Sr2PbTeSe2 (I4/mmm) by r2SCAN+rVV10 -> density 5.78 g/cm3, energy relative to competing phases 44 meV/atom, energy of cohesion 4.19 eV atom⁻¹
CuGaAlF₇ (Imma) by r2SCAN+D4 -> formation energy from the elements -2.89 eV atom⁻¹
Li₂PbI₄ (C2/m) by DFT-r2SCAN (remark: without LO-TO splitting) -> highest Γ-point phonon frequency 305 cm-1
BaMgAlSn2 (I-4m2), +2.25% shear strain between [001] and [100] by DFT (LDA) -> softest optical mode frequency at q = 0 (negative if unstable) 46.14 cm-1
TaCl₄ (C2/m), holes by r2SCAN + SOC (remark: The undoped crystal's own electrons and holes change the coefficient by 10 μV/K or more up to 10¹⁹ per cm³ at 900 K, and the second set's often at heavier doping and lower temperature too. Those values, of which some even have their sign reversed, hang on the gap, and on giving electrons and holes the same relaxation time. r2SCAN usually makes a gap too narrow. HSE06 gives these bands a gap of 2.09 eV; The holes are so heavy that they may hop rather than move in bands, which the calculation assumes) -> thermoelectric power at 600 K and a carrier density of 1e+18 cm⁻³ 778 uV/K, thermoelectric power at 600 K and a carrier density of 1e+19 cm⁻³ 579 uV/K, thermoelectric power at 600 K and a carrier density of 1e+20 cm⁻³ 380 uV/K, thermoelectric power at 600 K and a carrier density of 1e+21 cm⁻³ 171 uV/K
BiGaO₃/sodium antimonate heterojunction on SrTiO₃(001) by a dielectric-dependent hybrid + SOC -> valence band lineup (BiGaO₃ measured from NaSbO₃) 1.70 eV, calculated Eg(BiGaO₃) 3.19 eV, calculated Eg(NaSbO₃) 3.31 eV
DyMg (Pm-3m) by DFT-r2SCAN -> root mean square electron velocity on the Fermi surface 0.37 ×10⁶ m/s, ω_log 10 meV, λ-weighted rms phonon frequency √⟨ω²⟩ 16 meV, electron-phonon coupling constant λ times mean square phonon energy 130 meV², phonon energy at which the cumulative electron-phonon coupling λ(ω) reaches half its total 8.7 meV, maximum phonon energy 28 meV
Sr₅Ga₂N₄ (Cmce) by DFT-r2SCAN -> relative change in magnetic moment per unit volumetric strain, (dM/M)/(dV/V) 1.55, K 56.0 GPa